Simulation summary

Formula	Space group	System	Theory	Remark	Result
Sc6IrCo	I4/mmm	-	PBEsol+DMFT	-	largest persistent d-electron local moment in the paramagnet 0.624 μB; largest instantaneous d-shell magnetic moment 1.494 μB; mass enhancement factor 1.233
TiCo4Ni3	I4/mmm	external pressure of 9 GPa	PBEsol+DMFT	-	largest persistent d-electron local moment in the paramagnet 0.672 μB; largest instantaneous d-shell magnetic moment 1.612 μB; mass enhancement factor 2.094
YCo2P2	P4/nmm	Ru substituting for Co (4-fold site), 1 in 16	PBEsol+DMFT	-	largest persistent d-electron local moment in the paramagnet 0.312 μB; largest instantaneous d-shell magnetic moment 1.454 μB
MoCoAl2	P4/mmm	-	PBEsol+DMFT	not the ground state	largest persistent d-electron local moment in the paramagnet 0.454 μB; largest instantaneous d-shell magnetic moment 1.695 μB; mass enhancement factor 1.557
MoGaF6	Fm-3m	-	PBEsol+DMFT	-	largest persistent d-electron local moment in the paramagnet 2.884 μB; largest instantaneous d-shell magnetic moment 2.964 μB
Mo3CoPt2Ni2	Pmmm	-	PBEsol+DMFT	-	largest persistent d-electron local moment in the paramagnet 0.515 μB; largest instantaneous d-shell magnetic moment 1.788 μB; mass enhancement factor 1.407
Co6BSn2	P-62m	in the Co6BGe2 lattice	PBEsol+DMFT	-	largest persistent d-electron local moment in the paramagnet 0.396 μB; largest instantaneous d-shell magnetic moment 1.432 μB; mass enhancement factor 1.677
NdPd2Ge2	I4/mmm	-	PBEsol+DMFT	-	largest persistent d-electron local moment in the paramagnet 0.018 μB; largest instantaneous d-shell magnetic moment 0.754 μB; mass enhancement factor 1.015
TiVSn2S8	P-3m1	-3.6% (0001) biaxial strain	PBEsol+DMFT	-	largest persistent d-electron local moment in the paramagnet 0.780 μB; largest instantaneous d-shell magnetic moment 1.897 μB; mass enhancement factor 1.710
SrCa2LaNi	P4/mmm	-1.5% biaxial strain in the (100) plane	PBEsol+DMFT	-	largest persistent d-electron local moment in the paramagnet 0.004 μB; largest instantaneous d-shell magnetic moment 0.923 μB; mass enhancement factor 1.022
Hf2Pt2Co2ZnGa	P-4m2	+2.25% strain along [110], no Poisson relaxation	PBEsol+DMFT	-	largest persistent d-electron local moment in the paramagnet 0.945 μB; largest instantaneous d-shell magnetic moment 1.578 μB; mass enhancement factor 2.932
YCr2Si2	I4/mmm	-	PBEsol+DMFT	-	largest persistent d-electron local moment in the paramagnet 2.735 μB; largest instantaneous d-shell magnetic moment 3.220 μB
Zn7CuO8	P4/mmm	-1% (110) biaxial strain	PBEsol+DMFT	-	largest persistent d-electron local moment in the paramagnet 0.919 μB; largest instantaneous d-shell magnetic moment 0.961 μB
CsCl-type iron monoaluminide	-	-0.8% (111) biaxial strain	PBEsol+DMFT	-	largest persistent d-electron local moment in the paramagnet 0.558 μB; largest instantaneous d-shell magnetic moment 1.714 μB; mass enhancement factor 1.698
Zr2IrCo	R-3m	in the Ti2IrCo lattice	PBEsol+DMFT	-	largest persistent d-electron local moment in the paramagnet 0.382 μB; largest instantaneous d-shell magnetic moment 1.434 μB; mass enhancement factor 1.314
FeZn5	Cmmm	on the lattice of FeNi5	PBEsol+DMFT	-	largest persistent d-electron local moment in the paramagnet 0.938 μB; largest instantaneous d-shell magnetic moment 1.736 μB; mass enhancement factor 2.596
VNi5P	P4/mmm	-	PBEsol+DMFT	-	largest persistent d-electron local moment in the paramagnet 1.002 μB; largest instantaneous d-shell magnetic moment 2.085 μB; mass enhancement factor 1.729
CoCr2SnO6	R3	in the MnCr2SnO6 lattice	PBEsol+DMFT	-	largest persistent d-electron local moment in the paramagnet 2.940 μB; largest instantaneous d-shell magnetic moment 3.070 μB
VFe2Pt2	C2/m	uniaxial [010] strain of +1%	PBEsol+DMFT	-	largest persistent d-electron local moment in the paramagnet 1.729 μB; largest instantaneous d-shell magnetic moment 2.368 μB; mass enhancement factor 2.997
LaRu2CP	Cmcm	-	PBEsol+DMFT	-	largest persistent d-electron local moment in the paramagnet 0.046 μB; largest instantaneous d-shell magnetic moment 1.507 μB; mass enhancement factor 1.099
MnRu2As	Fm-3m	neutral ruthenium-on-manganese antisite (Ru_Mn), cell size N_atoms = 32	PBEsol+DMFT	-	largest persistent d-electron local moment in the paramagnet 3.572 μB; largest instantaneous d-shell magnetic moment 3.727 μB
NiC2N2Se2	C2/m	-	PBEsol+DMFT	-	largest persistent d-electron local moment in the paramagnet 1.749 μB; largest instantaneous d-shell magnetic moment 1.835 μB
Fe6ZnGe	P4/mmm	-	PBEsol+DMFT	-	largest persistent d-electron local moment in the paramagnet 1.862 μB; largest instantaneous d-shell magnetic moment 2.354 μB
RhCo3	P63/mmc	Fe substituting for Co, 1 in 18	PBEsol+DMFT	-	largest persistent d-electron local moment in the paramagnet 1.796 μB; largest instantaneous d-shell magnetic moment 2.412 μB
Tl2PdF3Br	Amm2	[001]–[100] shear strain: +2.25%	PBEsol+DMFT	-	largest persistent d-electron local moment in the paramagnet 0.018 μB; largest instantaneous d-shell magnetic moment 0.772 μB
Ca2MoO4	I4/mmm	-	PBEsol+DMFT	-	largest persistent d-electron local moment in the paramagnet 0.708 μB; largest instantaneous d-shell magnetic moment 1.796 μB; mass enhancement factor 1.795
TaRu2Fe	Fm-3m	neutral Fe-on-Ta antisite, 32-atom cell	PBEsol+DMFT	-	largest persistent d-electron local moment in the paramagnet 2.836 μB; largest instantaneous d-shell magnetic moment 2.999 μB
MgHfCoGa	F-43m	-	PBEsol+DMFT	-	largest persistent d-electron local moment in the paramagnet 0.566 μB; largest instantaneous d-shell magnetic moment 1.508 μB; mass enhancement factor 1.850
Mo2SnS6	P-3m1	in the Zr2SnS6 lattice	PBEsol+DMFT	-	largest persistent d-electron local moment in the paramagnet 1.254 μB; largest instantaneous d-shell magnetic moment 2.164 μB; mass enhancement factor 2.254
Ti3Cu3S8	R-3m	neutral titanium-on-copper antisite (Ti_Cu) (4-fold site), cell size N_atoms = 28	PBEsol+DMFT	-	largest persistent d-electron local moment in the paramagnet 0.157 μB; largest instantaneous d-shell magnetic moment 1.472 μB
Fe4CoGa	P4/mmm	(110) facet, 8.1 Å slab	PBEsol+DMFT	-	largest persistent d-electron local moment in the paramagnet 2.475 μB; largest instantaneous d-shell magnetic moment 2.732 μB
VHf3S7Se	P3m1	-	PBEsol+DMFT	-	largest persistent d-electron local moment in the paramagnet 1.084 μB; largest instantaneous d-shell magnetic moment 1.946 μB; mass enhancement factor 2.039